## NbV2Mo (space group F-43m)
BLYP results
density of states N(E) averaged over approximately EF ± 0.2 eV: 1.446 states/eV per atom
Fermi velocity averaged over the Fermi surface: 3.988 10⁵ m/s

## Ga2GeSb (space group I-42d, No. 122)
r2SCAN+rVV10 results
mean interband ε″ (800–2500 nm): 6.9

## BaLu2Se4 (space group Pnma, No. 62)
r2SCAN+rVV10 shifted to the HSE06 gap results
n(0): 2.50
clamped-ion dielectric permittivity ε(∞): 6.25
n(589 nm): 2.66
long-wavelength refractive-index anisotropy: 0.052
birefringence (λ = 589 nm): 0.073
E_onset (direct absorption, α = 1/μm): 3.00 eV

## Mg5Sn2 (space group Ibam, No. 72), (010)-oriented surface, 14.1 Å thick film
r2SCAN+rVV10 results
remark: doubtful: it includes the strain energy of another functional's geometry
surface energy σ: 0.75 J/m^2

## NbW6Al (space group R-3m, No. 166)
hybrid DFT (HSE06) results
volume: 15.9 Å3/atom

## Na2TeI6 (space group P-31m, No. 162)
hybrid DFT (HSE06) results
theoretical electronic band gap: 2.19 eV

## Na2CoCl2F2 (space group C2/m)
r2SCAN+U results
volume: 17.2 Å3/atom

## Zn2SeS (space group P-4m2, No. 115)
DFT (r2SCAN) results
ordinary refractive index: 2.428
refractive index for light polarized along the c axis: 2.426

## Cs2SeN2 (space group R-3m, No. 166)
BEEF-vdW results
CBM effective mass: 1.50 mₑ

## ScIr2Si4 (space group Pnma)
DFT (r2SCAN) results
Vzz at the Sc nucleus: 2.56 ×10²¹ V/m²
asymmetry parameter of the electric field gradient at Sc: 0.13
absolute value of eQV_zz/h at the scandium nucleus: 13.6 MHz
Sc NQR frequency ν_NQR (highest line): 2.91 MHz

## CaNp2Cl8 (space group C2/m, No. 12)
r2SCAN+rVV10 results
in-plane electron mass: 29 mₑ
me* (DOS): 20 mₑ
conduction-band effective DOS at 300 K: 2.2e+21 cm⁻³
ΔE to next CB (same spin): 0.00 eV
hole eff. mass: 10 mₑ
in-plane hole effective mass m*h,∥: 7.0 mₑ

## Rb2InSnBr5 (space group Cmc21, No. 36)
r2SCAN+rVV10 results
number of electrons in occupied 4p states per Rb atom: 6.0
rubidium 4p band centre (filled states only, valence band top at zero): -11.11 eV
number of electrons in occupied 5s states per In atom: 1.9
indium 5s band centre (filled states only, valence band top at zero): -3.16 eV
number of electrons in occupied 5p states per In atom: 1.0
number of electrons in occupied 5s states per Sn atom: 2.0